We ran r2SCAN on Fe2Co3 in #139 and found that its rms displacement along one axis at 298 K (Fe) is 0.059 Å and its rms displacement along one axis at 298 K (Co) is 0.059 Å.